DFT results

## Tl<sub>3</sub>ZrF<sub>7</sub> [R3m, No. 160]
r2SCAN meta-GGA results
unit cell volume (hexagonal axes, Z = 3): 623.7 Å³
volume per atom: 18.90 Å³

## K3TlU2Se6 [C2/m]
r2SCAN+rVV10 results
volume of the conventional unit cell: 739.0 Å³
number of formula units Z: 2

## Mg<sub>4</sub>Ni<sub>2</sub>TiO<sub>8</sub> [I4/mmm, No. 139]
r2SCAN+U results
unit-cell volume (30 atoms): 297.0 Å³

## Cu2Ni3O8 [C2/m]
r2SCAN meta-GGA results
volume of the conventional unit cell: 264.2 Å³
number of atoms in the cell: 26
volume per atom: 10.16 Å³

## MgAu<sub>3</sub> [Pmmn, No. 59]
r2SCAN meta-GGA results
cell volume V (Z = 2): 138.5 Å³
volume per atom: 17.32 Å³

## CaSmGa2Al2 [Imm2]
r2SCAN meta-GGA results
cell volume V (Z = 2): 244.9 Å³

## Ba<sub>2</sub>ZrMnO<sub>6</sub> [Fm-3m, No. 225]
r2SCAN meta-GGA results
remark: not the ground state
volume of the conventional unit cell (Z = 4): 526.5 Å³

## YHfPt2 [Pmmn]
r2SCAN+rVV10 results
cell volume: 160.8 Å³
number of atoms in the cell: 8
volume per atom: 20.10 Å³

## Mg<sub>2</sub>NiRh [Fm-3m, No. 225]
r2SCAN meta-GGA results
volume of the unit cell (Z = 4): 226.9 Å³
volume per atom: 14.18 Å³

## RbPN<sub>2</sub> [Fd-3m, No. 227]
HSE06 hybrid DFT results
cell volume: 415.3 Å³
number of atoms in the cell: 32
volume per atom: 12.98 Å³

## Ti<sub>2</sub>Ag [I4/mmm, No. 139]
EAM (force field) results
unit cell volume (6 atoms): 107.4 Å³

## TiFeCoGe [P4/nmm, No. 129]
r2SCAN meta-GGA results
volume of the unit cell (8 atoms): 97.92 Å³

## B2 cobalt monosilicide
DFT (PBEsol) results
unit cell volume: 20.87 Å³
number of formula units Z: 1
volume per atom: 10.43 Å³

## ZnCd<sub>7</sub>SeTe<sub>7</sub> [Pmm2, No. 25]
Stillinger-Weber (force field) results
cell volume: 517.9 Å³
number of formula units Z: 1

## CoMnGaSe<sub>4</sub> [P4<sub>1</sub>22, No. 91]
r2SCAN meta-GGA results
unit cell volume (Z = 4): 575.4 Å³

## thallium(III) oxide (Tl<sub>2</sub>O<sub>3</sub>) [C2/m, No. 12]
r2SCAN meta-GGA results
cell volume V (20 atoms): 302.0 Å³

## CuInSe2 [R-3m]
DFT (PBEsol) results
unit-cell volume (hexagonal axes, 12 atoms): 235.6 Å³

## In<sub>3</sub>Al<sub>3</sub>AsPSb<sub>4</sub> [Cm, No. 8]
DFT (PBE) results
unit cell volume (Z = 2): 726.0 Å³

## ordered Hf<sub>0.5</sub>Zr<sub>1.5</sub>Au [P4mm, No. 99]
vdW-DF3-opt1 results
unit cell volume (6 atoms): 122.6 Å³
volume per atom: 20.44 Å³

## LiMgPtSn [F-43m]
PET-OMAD-S (machine-learned potential) results
conventional cell volume: 263.8 Å³
number of formula units Z: 4
volume per atom: 16.49 Å³

## Cd4Te3S [Cm]
Stillinger-Weber (force field) results
volume of the conventional unit cell: 504.2 Å³
number of atoms in the cell: 16

## K<sub>2</sub>Mo(BO<sub>3</sub>)<sub>2</sub> [P-1, No. 2]
r2SCAN+U results
cell volume V: 135.5 Å³
number of atoms in the cell: 11

## Ga<sub>3</sub>PBiSb [P3m1, No. 156]
PBEsol+D3(BJ) results
cell volume V: 155.3 Å³
number of atoms in the cell: 6
volume per atom: 25.89 Å³

## BaSrNi2Si2 [Imma]
DFT (PBEsol) results
cell volume: 574.3 Å³
number of formula units Z: 4

## K<sub>2</sub>AgAuTe<sub>2</sub> [C2/m, No. 12]
HSE06 hybrid DFT results
volume of the unit cell (Z = 2): 435.6 Å³

## C<sub>4</sub>H<sub>6</sub>N<sub>2</sub>O [C2/c, No. 15]
r2SCAN+rVV10 results
cell volume: 902.7 Å³
number of formula units Z: 8

## Al<sub>6</sub>As<sub>5</sub>Sb [P3m1, No. 156]
r2SCAN meta-GGA results
unit cell volume (Z = 1): 286.9 Å³

## rubidium tin bromide (RbSnBr<sub>3</sub>) [R-3m, No. 166]
DFT (PBE) results
volume of the unit cell (hexagonal axes): 605.4 Å³
number of formula units Z: 3
volume per atom: 40.36 Å³

## ScPdZn [Cmcm]
r2SCAN meta-GGA results
volume of the conventional unit cell (12 atoms): 204.7 Å³

## Hg<sub>3</sub>GeTe<sub>2</sub>F<sub>6</sub> [C2/m, No. 12]
r2SCAN+rVV10 results
cell volume (24 atoms): 465.8 Å³

## In<sub>4</sub>GaAlAs<sub>6</sub> [Cm, No. 8]
DFT-LDA results
volume of the unit cell: 623.1 Å³
number of atoms in the cell: 24
volume per atom: 25.96 Å³

## barium hafnium sulfide (BaHfS<sub>3</sub>) [Cmmm, No. 65]
r2SCAN meta-GGA results
cell volume (20 atoms): 500.7 Å³
volume per atom: 25.04 Å³